1. GdFeCoGe2 (I-4m2): GGA-PBEsol unit cell volume (10 atoms) 155.3 Å³